We ran SevenNet-0 (machine-learned potential) on tetragonal Ni₂PdPt₃Fe₆ (P4/mmm, no. 123) and found that its lowest optical-branch frequency at the BZ center (negative for an imaginary mode) is 33.55 1/cm.
We ran PBEsol+U+D3(BJ) on monoclinic CuK₅O₄ (C2/m, no. 12) (remark: doubtful) and found that its electron effective mass m* is 7.04 m_0.
We ran r²SCAN on orthorhombic CoCuGeS₄ (Imma, no. 74) (at 300 K) and found that its cubic anharmonic force as a percentage of the harmonic force at classical thermal displacements is 15, its percent 4-phonon contribution to τ⁻¹ of heat-carrying phonons is 6 and its off-diagonal contribution to lattice thermal conductivity in percent is 2.
We ran r²SCAN on orthorhombic AgCu₆ (Immm, no. 71) and found that its unscreened Drude ħω_p is 8.63 eV, its minimum Drude plasma frequency over polarization directions is 8.43 eV, its −ε1/ε2 at 633 nm is 1.4, its solar absorptance of an opaque sample is 19 %, its fraction of daylight transmitted by a 10-nm-thick film is 41 % and its mean ε2 over 800–2500 nm (interband only, no Drude term) is 5.3.
We ran r²SCAN with HSE06's shift on amorphous GeTeSe (atomic ratio Ge:Te:Se = 27:46:27) (remark: a learned potential made the glass) and found that its index of refraction at 1550 nm is 3.435.
We ran r²SCAN on monoclinic PaAcSr₂N₄ (P2/m, no. 10) and found that its Ac 6d electron count per atom (filled states) is 1.5, its mean energy of the filled actinium 6d states measured from the valence band edge is -1.95 eV, its Ac 5f electron count per atom (filled states) is 0.5, its mean energy of the filled actinium 5f states measured from the valence band edge is -2.21 eV, its Pa 6d electron count per atom (filled states) is 2.1 and its mean energy of the filled protactinium 6d states measured from the valence band edge is -2.24 eV.
When hexagonal Ga₆Rh₄Ca (P-6m2, no. 187) is calculated with r²SCAN, the Ca 3d projected DOS at the Fermi level (states/eV per Ca atom) is 0.26, the Rh 4d projected DOS at the Fermi level (states/eV per Rh atom) is 0.36, the Ga 4s projected DOS at the Fermi level (states/eV per Ga atom) is 0.035 and the Ga 4p projected DOS at the Fermi level (states/eV per Ga atom) is 0.25.
We ran HSE06 on the (010) face of monoclinic C₁₀H₁₂Br₄N₂Pb (C2/m, no. 12) (outermost layer a half layer of Br, subsurface 4 H, from the bulk band edges) and found that its CBM depth below vacuum is 5.32 eV.
We ran r²SCAN on rhombohedral NbTa₃Li₄O₁₂ (R3, no. 146) (at 600 K) and found that its κL along a is 2.4 W m⁻¹ K⁻¹, its lattice thermal conductivity κl in the b direction is 2.4 W m⁻¹ K⁻¹ and its κL,c is 2.8 W m⁻¹ K⁻¹.
When tetragonal Zn₄RbP₃ (P4/mmm, no. 123) is calculated with r²SCAN with spin–orbit coupling (remark: The undoped crystal's own electrons and holes change the coefficient by 10 μV/K or more up to 10¹⁹ per cm³ at 600 K and up to 10²⁰ at 900 K, and the second set's often at heavier doping and lower temperature too. Those values, of which some even have their sign reversed, hang on the gap, and on giving electrons and holes the same relaxation time. r2SCAN usually makes a gap too narrow. HSE06 gives these bands a gap of 0.96 eV), the Sa (undoped, 300 K) is -383 μV/K, the Sa (undoped, 600 K) is -205 μV/K, the Sa (undoped, 900 K) is -136 μV/K, the Seebeck tensor component Scc at 300 K without doping is 602 μV/K, the Seebeck tensor component Scc at 600 K without doping is 631 μV/K and the Seebeck tensor component Scc at 900 K without doping is 557 μV/K.
When Na2CeSnCl8 (P2/m) is calculated with r²SCAN+rVV10, the average volume per atom is 27.4 A^3/atom.
When orthorhombic GaSr₂SbSe₅ (Cmc2₁, no. 36) (at 600 K) is calculated with r²SCAN+rVV10, the 50% thermal conductivity accumulation frequency at 100 nm grain size is 39 1/cm and the 90% thermal conductivity accumulation frequency at 100 nm grain size is 121 1/cm.
We ran r²SCAN on Sc3Ru2Ge3 (Cmcm) and found that its interband part of Im ε(ω) at a photon energy of 0.5 eV is 19, its interband part of Im ε(ω) at a photon energy of 0.75 eV is 32, its interband part of Im ε(ω) at a photon energy of 1 eV is 33, its interband part of Im ε(ω) at a photon energy of 1.25 eV is 28, its interband part of Im ε(ω) at a photon energy of 1.5 eV is 22 and its interband part of Im ε(ω) at a photon energy of 2 eV is 14.
When rhombohedral nickel fluosilicate (R-3, no. 148) is calculated with r²SCAN+U, the absolute difference between majority- and minority-spin VBM energies is 0.38 eV and the absolute difference between majority- and minority-spin CBM energies is 1.77 eV.
We ran r²SCAN with spin–orbit coupling on CuPt-ordered InGaP2 (R3m) and found that its undoped electrical conductivity over relaxation time at 600 K is 0.00012 ×10¹⁸ per Ω m s and its undoped electrical conductivity over relaxation time at 900 K is 0.0072 ×10¹⁸ per Ω m s.
We ran r²SCAN+rVV10 on monoclinic C₇H₁₆N₂O₄ (P2₁, no. 4) and found that its average volume per atom is 7.8 A^3/atom.